According to r2SCAN+rVV10, monoclinic MnPt2Se6 in C2/m (alternating spin-up and spin-down (001) planes) has a magnetic moment per atom of 0.00 μ_B/atom.
According to r2SCAN+rVV10 with HSE06 band edges, Se_Si in cubic SiAs4Se8 in F-43m has a no-phonon line energy for hole trapping by the defect in charge state -2 of 0.52 eV, an E_rel (h⁺ capture at q = -2) of 0.36 eV, a mean energy of the phonons coupled to hole capture by a centre of charge -2 of 9 meV, a lower bound on the HR factor for hole capture at charge -2 of 42.0 and a classical barrier for nonradiative hole capture in charge state -2 of 0.02 eV.
According to DFT (r2SCAN), hexagonal Ni3PdSb3 in P63mc has a magnetic moment per atom of 0.00 μ_B/atom.
At the HSE06 with spin–orbit coupling level, rhombohedral K4ZnAs2 in R-3m shows an intrinsic Seebeck coefficient at 900 K with DOS scattering of -727 μV K⁻¹.
At the GW (G0W0@r2SCAN) level, triclinic As2Te2S in P-1 shows a computed direct band gap of 1.17 eV, a Z(VBM) of 0.75, a quasi-particle pole strength at the conduction band bottom of 0.77, a bandgap calculated with spin–orbit coupling (SOC) of 0.99 eV and a computed minimum vertical band gap in the presence of SOC of 1.15 eV.
At the DFT (r2SCAN) level, rhombohedral MgHf2N in R3m shows an enthalpy of formation of -0.97 eV per atom.
At the DFT (r2SCAN) level, orthorhombic RhCuAuZn in Pmmm shows an imaginary part of the dielectric constant due to interband transitions at 0.5 eV of 44, an imaginary part of the dielectric constant due to interband transitions at 0.75 eV of 36, an imaginary part of the dielectric constant due to interband transitions at 1 eV of 26, an imaginary part of the dielectric constant due to interband transitions at 1.25 eV of 21, an imaginary part of the dielectric constant due to interband transitions at 1.5 eV of 21 and an imaginary part of the dielectric constant due to interband transitions at 2 eV of 18.
At the hybrid DFT (HSE06) level, monoclinic CaAlTaO5 in C2/c shows a computed band gap of 5.58 eV.
According to DFT (r2SCAN), InTiS2 in R-3m (remark: metallic, and in good metals electrons carry most of the heat) has a K/μ of 2.11, a compressional wave velocity of 4.17 km s⁻¹, a shear sound velocity of 2.25 km s⁻¹, an average acoustic velocity of 2.51 km s⁻¹, a Debye temperature of 269 K and a κ_L,min of 0.63 W m⁻¹ K⁻¹.
At the DFT (r2SCAN) level, ternary skutterudite Co2Ge3Se3 shows an elastic tensor component C15 of 0.9 GPa.
According to DFT (r2SCAN), orthorhombic Ba3Rh2In3 in Cmcm has a Ba 5p orbital occupancy per atom of 5.9, a centroid of the occupied Ba 5p PDOS (E_F = 0) of -13.91 eV, a Rh 4d orbital occupancy per atom of 8.7, a centroid of the occupied Rh 4d PDOS (E_F = 0) of -1.79 eV, an In 5s orbital occupancy per atom of 1.5 and a centroid of the occupied In 5s PDOS (E_F = 0) of -5.41 eV.
At the r2SCAN+rVV10 level, non-crystalline Si0.61La0.34Al0.05O1.335N0.313 (remark: a learned potential made the glass) shows an electronic dielectric constant of 3.36 and an ε(0) of 12.9.